DFT results

r2SCAN predicts that Gd2MgO2Se2 (space group P42/nmc) has an antiferromagnetic ordering temperature of 2.1 K, a mean-field critical temperature of 11 K, a paramagnetic Curie–Weiss temperature of -26 K, a bandwidth of the spin-wave dispersion of 0.84 meV, a highest magnon speed of 0.15 km/s and a minimum magnon velocity v_min of 0.06 km/s.
r2SCAN gives AgPbF6 (space group P-1) an antiferromagnetic ordering temperature of 11 K, a mean-field critical temperature of 19 K, a paramagnetic Curie–Weiss temperature of -7.4 K, a bandwidth of the spin-wave dispersion of 13 meV, a highest magnon speed of 6.4 km/s and a minimum magnon velocity v_min of 0.95 km/s.
r2SCAN predicts that La2CuZrO6 (space group P21/m) has an antiferromagnetic ordering temperature of 187 K, a mean-field critical temperature of 354 K and a paramagnetic Curie–Weiss temperature of -175 K.
r2SCAN+U gives La2ZnCoO6 (space group R-3) an antiferromagnetic ordering temperature of 4.2 K, a mean-field critical temperature of 6.8 K, a paramagnetic Curie–Weiss temperature of -18 K, a bandwidth of the spin-wave dispersion of 6.4 meV, a highest magnon speed of 4.2 km/s and a minimum magnon velocity v_min of 1.3 km/s.
r2SCAN+U gives perovskite TlMnF3 an antiferromagnetic ordering temperature of 66 K, a mean-field critical temperature of 94 K, a paramagnetic Curie–Weiss temperature of -106 K, a bandwidth of the spin-wave dispersion of 9.7 meV and a highest magnon speed of 3.6 km/s. When it is measured, the Néel temperature is 76 K (cubic perovskite, magnetostriction temperature dependence) and the Curie-Weiss temperature is -138 K (cubic perovskite, magnetic susceptibility).
r2SCAN predicts that V2Te (space group P4/nmm) has an antiferromagnetic ordering temperature of 178 K, a mean-field critical temperature of 280 K, a paramagnetic Curie–Weiss temperature of -308 K and a bandwidth of the spin-wave dispersion of 302 meV.
r2SCAN+rVV10 predicts that Rb2TcBr2Cl4 (space group I4/mmm) has an antiferromagnetic ordering temperature of 25 K, a mean-field critical temperature of 36 K, a paramagnetic Curie–Weiss temperature of -63 K, a bandwidth of the spin-wave dispersion of 8.5 meV, a highest magnon speed of 6.5 km/s and a minimum magnon velocity v_min of 3.1 km/s.
r2SCAN gives VCoIr (space group P63/mmc) an antiferromagnetic ordering temperature of 384 K, a mean-field critical temperature of 577 K, a paramagnetic Curie–Weiss temperature of -732 K, a bandwidth of the spin-wave dispersion of 372 meV and a highest magnon speed of 79 km/s.
r2SCAN+U gives LaMo2F11 (space group Ibam) an antiferromagnetic ordering temperature of 14 K, a mean-field critical temperature of 42 K, a paramagnetic Curie–Weiss temperature of -47 K, a bandwidth of the spin-wave dispersion of 9.8 meV, a highest magnon speed of 3.7 km/s and a minimum magnon velocity v_min of 1.2 km/s.
r2SCAN gives YMgCo (space group C2/m) an antiferromagnetic ordering temperature of 403 K, a mean-field critical temperature of 1100 K, a paramagnetic Curie–Weiss temperature of 1010 K and a bandwidth of the spin-wave dispersion of 1280 meV.
r2SCAN gives SnTcF6 (space group R-3) an antiferromagnetic ordering temperature of 3.3 K, a mean-field critical temperature of 4.2 K, a paramagnetic Curie–Weiss temperature of -7.3 K, a bandwidth of the spin-wave dispersion of 0.99 meV, a highest magnon speed of 0.78 km/s and a minimum magnon velocity v_min of 0.38 km/s.
r2SCAN gives Cu2ZnIrO6 (space group P1) an antiferromagnetic ordering temperature of 194 K, a mean-field critical temperature of 339 K, a paramagnetic Curie–Weiss temperature of -218 K, a bandwidth of the spin-wave dispersion of 203 meV and a highest magnon speed of 48 km/s.
r2SCAN+rVV10 predicts that CsGdS4 (space group P4/nbm) has an antiferromagnetic ordering temperature of 3.9 K, a mean-field critical temperature of 12 K, a paramagnetic Curie–Weiss temperature of -18 K, a bandwidth of the spin-wave dispersion of 0.85 meV and a highest magnon speed of 0.37 km/s.
r2SCAN predicts that quadruple perovskite LaCu3Fe4O12 has an antiferromagnetic ordering temperature of 566 K, a mean-field critical temperature of 781 K, a paramagnetic Curie–Weiss temperature of -806 K, a bandwidth of the spin-wave dispersion of 92 meV and a highest magnon speed of 29 km/s. Experimentally, LaCu3Fe4O12 (Im-3) has a Néel temperature of 370 K (perovskite, approximate).